Computed values

With DFT (r2SCAN), we obtain for the Si(110)–PdIn interface an interfacial energy per unit area (γ_int) of 0.48 J m-2.
With DFT (r2SCAN), we obtain for the Si(111)–Er interface an interfacial energy per unit area (γ_int) of -1.64 J m-2.
Calculations on the BeTe(001)–K interface with DFT (r2SCAN) yield an interfacial energy per unit area (γ_int) of -1.79 J m-2.
With DFT (r2SCAN), we obtain for the 3C-SiC(001)–Co2Si interface an interfacial energy per unit area (γ_int) of 1.85 J m-2.
With DFT (r2SCAN), we obtain for the β-Ga2O3(100)–Ni5Ga3 interface an interfacial energy per unit area (γ_int) of 1.68 J m-2.
Calculations on Sc3In on β-Ga2O3(001) with DFT (r2SCAN) yield an interfacial energy per unit area (γ_int) of -4.51 J m-2.
With DFT (r2SCAN), we obtain for the Ge(110)–V3Ge interface an interfacial energy per unit area (γ_int) of 0.97 J m-2.
Calculations on the 4H-SiC(0001)–Pt3Zn interface with DFT (r2SCAN) yield an interfacial energy per unit area (γ_int) of 0.01 J m-2.